GGA-PBEsol predicts that the Mn-Fe-Co-Ni compound MnFe3CoNi (space group P4mm, No. 99) (remark: doubtful) has a net magnetic moment μ of 1.01 μ_B/atom.

HSE06+D3 predicts that Ag2SnTe2Se (space group Cmc21) has a net magnetic moment μ of 0.00 μ_B/atom.

r²SCAN gives Y4Co2Zn3 (space group P2/m) a net magnetic moment μ of 0.15 μ_B/atom.

r²SCAN predicts that the Y-Co-In compound YCo4In6 (space group C2, No. 5) has a net magnetic moment μ of 0.00 μ_B/atom.

r²SCAN gives perovskite LiEuH3 a net magnetic moment μ of 1.40 μ_B/atom.

HSE gives the Mg-Mn-Zn compound MgMnZn6 (space group Amm2, No. 38) a net magnetic moment μ of 0.45 μ_B/atom.

r²SCAN gives Pu2Ti2O5S2 (space group I4/mmm, No. 139) a net magnetic moment μ of 0.91 μ_B/atom.

r²SCAN predicts that NpOS (100) (space group P4/nmm, No. 129) (9.4 Å film) has a net magnetic moment μ of 1.00 μ_B/atom.

r²SCAN+U predicts that cesium manganese fluoride (Cs2MnF4) (space group I4/mmm, No. 139) has a net magnetic moment μ of 0.00 μ_B/atom.

LDA gives the Zr-Cr-Au compound ZrCrAu8 (space group P4/m, No. 83) (on the lattice of ZrTiAu8) a net magnetic moment μ of 0.34 μ_B/atom.

r²SCAN gives the V-Ga compound V3Ga4 (space group P4/nmm, No. 129) a net magnetic moment μ of 0.01 μ_B/atom.

r²SCAN predicts that CaCoF5 (space group C2/m) (-1% biaxial strain in the (001) plane) has a net magnetic moment μ of 0.00 μ_B/atom.

r²SCAN gives lithium niobium vanadium oxide (Li3Nb4VO12) (space group P1, No. 1) a net magnetic moment μ of 0.10 μ_B/atom.

r²SCAN gives silver zinc gallium telluride (AgZnGaTe3) (space group C2221, No. 20) a net magnetic moment μ of 0.00 μ_B/atom.

GGA-PBEsol gives strontium niobium iron sulfide (Sr3NbFe2S9) (space group P-3m1, No. 164) a net magnetic moment μ of 0.43 μ_B/atom.

r²SCAN gives MgB2N2 (space group R-3m) a net magnetic moment μ of 0.00 μ_B/atom.